Simulation summary

| compound | symmetry | method | result |
|---|---|---|---|
| HgCdSe2 | P3m1 | PET-OMat-S (machine-learned potential) | unit cell volume 121.5 Å³; number of formula units Z 1 |
| rhodium trifluoride | R-3c | RPBE | unit cell volume (hexagonal axes, 24 atoms) 306.0 Å³; volume per atom 12.75 Å³ |
| MoPAs | Cmc2_1 | r²SCAN | unit cell volume 190.1 Å³; number of atoms in the cell 12 |
| GeMgSeTe | P-6m2 | DFT-LDA | unit cell volume (8 atoms) 261.4 Å³ |
| molybdenum phosphide | Fm-3m | GGA-PBE | unit cell volume 121.5 Å³; number of formula units Z 4 |
| Pd5Al6 | P-3m1 | r²SCAN | unit cell volume 165.2 Å³; number of formula units Z 1; volume per atom 15.02 Å³ |
| VB3 | R-3m | PET-MAD-S 1.6 (machine-learned potential) | unit cell volume (hexagonal axes, Z = 6) 202.8 Å³ |
| sodium metasilicate | Cmc2_1 | PBE+D3 | unit cell volume 310.5 Å³; number of atoms in the cell 24 |
| Sr2Ag5Al5 | Pmmm | r²SCAN | unit cell volume 244.4 Å³; number of formula units Z 1; volume per atom 20.37 Å³ |
| HfZnAl | P-6m2 | r²SCAN | unit cell volume 50.64 Å³; number of atoms in the cell 3; volume per atom 16.88 Å³ |
| Ti2V2CN | I-4m2 | PET-OMat-S (machine-learned potential) | unit cell volume 146.9 Å³; number of atoms in the cell 12 |
| SrNi2GaSi | I4mm | PET-OMat-S (machine-learned potential) | unit cell volume 176.3 Å³; number of formula units Z 2; volume per atom 17.63 Å³ |
| Pd2Pt6Ga | Imm2 | r²SCAN | unit cell volume 269.9 Å³; number of formula units Z 2; volume per atom 14.99 Å³ |
| Au3NiSn4 | Pmma | GGA-PBEsol | unit cell volume 334.8 Å³; number of formula units Z 2 |
| ordered CuInSe0.5S1.5 | C2 | HSE | unit cell volume 357.1 Å³; number of atoms in the cell 16; volume per atom 22.32 Å³ |
| Y4PdAu2Zn | R-3m | r2SCAN+rVV10 | unit cell volume (hexagonal axes) 533.7 Å³; number of atoms in the cell 24 |